When monoclinic Li3NbNi4O8 (#12) is calculated with r²SCAN, the net magnetic moment is 0.00 μB per formula unit.